Computed values

formula	symmetry	functional	slope of E_g versus pressure [meV/GPa]	theoretical bandgap volume deformation potential α_V [eV]	theoretical dE_g^dir/d ln V [eV]	d ln M/d ln V	B [GPa]
C12H10MnN4O10	No. 15	r²SCAN+rVV10	-45.6	1.19	1.21	-0.01	26.1